With r²SCAN+rVV10, we obtain for SrBiBS4 (space group C2/m) (remark: has imaginary modes) a most imaginary phonon frequency of -39 cm-1, a high-frequency edge of the phonon DOS of 918 cm-1 and a highest LO phonon frequency at Γ of 914 cm-1.
Calculations on Al5P2As3 (space group C2) with SOGGA (remark: doubtful) yield a CBM effective mass of 0.31 m0.
Calculations on Ca2CoRh4B4 (space group Fmmm) with r²SCAN (remark: metallic, and in good metals electrons carry most of the heat) yield a B/G of 1.75, a longitudinal acoustic velocity of 6.54 km s⁻¹, a transverse speed of sound of 3.72 km s⁻¹, an average sound velocity of 4.14 km s⁻¹, a Debye temperature (ΘD) of 525 K and a minimum phonon thermal conductivity of 1.4 W m-1 K-1.
With GGA-PBEsol, we obtain for Zr8Ir5RhNi2 (space group Cm) an E_form of -0.76 eV per atom.